First-principles data

1. wolframite indium tantalate (P2/c): r²SCAN root-mean-square displacement of In along one axis at 0 K 0.032 Å, root-mean-square displacement of Ta along one axis at 0 K 0.027 Å, root-mean-square displacement of O along one axis at 0 K 0.054 Å
2. ScY$_{3}$S$_{6}$ (P2$_{1}$/m): r²SCAN root-mean-square displacement of Y along one axis at 0 K 0.040 Å, root-mean-square displacement of Sc along one axis at 0 K 0.047 Å, root-mean-square displacement of S along one axis at 0 K 0.051 Å
3. Al8SbAs7 (F-43m): r²SCAN root-mean-square displacement of Al along one axis at 0 K 0.052 Å, root-mean-square displacement of Sb along one axis at 0 K 0.038 Å, root-mean-square displacement of As along one axis at 0 K 0.041 Å
4. high-temperature yttrium borohydride: r²SCAN root-mean-square displacement of Y along one axis at 0 K 0.041 Å, root-mean-square displacement of B along one axis at 0 K 0.077 Å, root-mean-square displacement of H along one axis at 0 K 0.149 Å
5. V$_{4}$YLa$_{3}$O$_{16}$ (C222): r²SCAN root-mean-square displacement of La along one axis at 0 K 0.033 Å, root-mean-square displacement of Y along one axis at 0 K 0.037 Å, root-mean-square displacement of V along one axis at 0 K 0.038 Å, root-mean-square displacement of O along one axis at 0 K 0.063 Å
6. ScCuSeS (C2/m): r²SCAN root-mean-square displacement of Cu along one axis at 0 K 0.051 Å, root-mean-square displacement of Sc along one axis at 0 K 0.047 Å, root-mean-square displacement of Se along one axis at 0 K 0.041 Å, root-mean-square displacement of S along one axis at 0 K 0.049 Å
7. AlHg$_{2}$CuTe$_{4}$ (Pmn2$_{1}$): r2SCAN+rVV10 root-mean-square displacement of Cu along one axis at 0 K 0.054 Å, root-mean-square displacement of Hg along one axis at 0 K 0.046 Å, root-mean-square displacement of Al along one axis at 0 K 0.055 Å, root-mean-square displacement of Te along one axis at 0 K 0.041 Å
8. NiScGe (Pnma): r²SCAN root-mean-square displacement of Sc along one axis at 0 K 0.045 Å, root-mean-square displacement of Ni along one axis at 0 K 0.044 Å, root-mean-square displacement of Ge along one axis at 0 K 0.039 Å
9. Mg$_{2}$AsN$_{3}$ (Cmc2$_{1}$): r²SCAN root-mean-square displacement of Mg along one axis at 0 K 0.050 Å, root-mean-square displacement of As along one axis at 0 K 0.032 Å, root-mean-square displacement of N along one axis at 0 K 0.052 Å
10. Sr2Co(SeO3)3 (P-1): r2SCAN+U root-mean-square displacement of Sr along one axis at 0 K 0.043 Å, root-mean-square displacement of Co along one axis at 0 K 0.044 Å, root-mean-square displacement of Se along one axis at 0 K 0.040 Å, root-mean-square displacement of O along one axis at 0 K 0.065 Å
11. C2H8ONI (P-1): r2SCAN+rVV10 root-mean-square displacement of C along one axis at 0 K 0.076 Å, root-mean-square displacement of H along one axis at 0 K 0.146 Å, root-mean-square displacement of O along one axis at 0 K 0.081 Å, root-mean-square displacement of N along one axis at 0 K 0.077 Å, root-mean-square displacement of I along one axis at 0 K 0.053 Å
12. NdP$_{5}$ (P2$_{1}$/m): r²SCAN root-mean-square displacement of Nd along one axis at 0 K 0.036 Å, root-mean-square displacement of P along one axis at 0 K 0.050 Å
13. vacancy-ordered double perovskite cesium chloroplatinate (Fm-3m): r2SCAN+rVV10 root-mean-square displacement of Cs along one axis at 0 K 0.048 Å, root-mean-square displacement of Pt along one axis at 0 K 0.035 Å, root-mean-square displacement of Cl along one axis at 0 K 0.060 Å
14. Bi$_{2}$SrO$_{4}$ (C2/m): r2SCAN+rVV10 root-mean-square displacement of Sr along one axis at 0 K 0.042 Å, root-mean-square displacement of Bi along one axis at 0 K 0.033 Å, root-mean-square displacement of O along one axis at 0 K 0.064 Å
15. ZrBa$_{6}$O$_{8}$ (Fm-3m): r²SCAN root-mean-square displacement of Ba along one axis at 0 K 0.040 Å, root-mean-square displacement of Zr along one axis at 0 K 0.034 Å, root-mean-square displacement of O along one axis at 0 K 0.064 Å
16. A-type Pr2O3 (P-3m1): r²SCAN root-mean-square displacement of Pr along one axis at 0 K 0.033 Å, root-mean-square displacement of O along one axis at 0 K 0.059 Å